{"formula": "rhombohedral YCuOSe", "sg": "R-3m", "xc": "LDA", "density [g/cm^3]": 6.53}
{"formula": "monoclinic Hg2GeF6", "sg": "C2/m", "xc": "r2SCAN+rVV10", "density [g/cm^3]": 7.22, "crystal binding energy relative to isolated atoms [eV atom⁻¹]": 3.32}
{"formula": "monoclinic Cs3Co2Fe2O8", "sg": "P2", "xc": "r2SCAN+U", "density [g/cm^3]": 4.35, "E_hull (compound itself excluded from the hull) [meV atom⁻¹]": 49}
{"formula": "orthorhombic perovskite CeLuO3", "xc": "r2SCAN+U", "density [g/cm^3]": 8.35, "E_hull (compound itself excluded from the hull) [meV atom⁻¹]": 11}